Simulation summary

## Ag3CuAl3 (space group I4mm)
r²SCAN results
density of states within about 0.4 eV of the Fermi level: 0.258 states/eV per atom

## YRu4Sn6 (space group I-42m)
MS-B86bl results
density of states within about 0.4 eV of the Fermi level: 0.585 states/eV per atom

## LaNiGe (space group P63/mmc)
PBEsol results
density of states within about 0.4 eV of the Fermi level: 0.912 states/eV per atom

## La2FeIr3P4 (space group P-4m2), Mn-on-Fe substitution (Mn_Fe), 1 in 4
HISS results
density of states within about 0.4 eV of the Fermi level: 0.287 states/eV per atom
spin polarisation near the Fermi level: 4.21 %
net spin moment of the cell: 13.5 μB
largest spin moment on one atom: 4.331 μB

## Ag2TeS (space group Cmc21), neutral vacancy on the Ag sublattice (V_Ag) (next to 3 Ag, 1 S and 2 Te), 32-atom cell
HSE06 results
density of states within about 0.4 eV of the Fermi level: 0.111 states/eV per atom

## HfZrSe2Te2 (space group P-3m1), 2 + 2 superlattice
LAK results
density of states within about 0.4 eV of the Fermi level: 0.145 states/eV per atom

## Ta3B2As (space group P63/mmc)
r²SCAN results
density of states within about 0.4 eV of the Fermi level: 0.199 states/eV per atom

## Sc3Ru2Tl (space group P4/mmm)
SG4 results
density of states within about 0.4 eV of the Fermi level: 0.461 states/eV per atom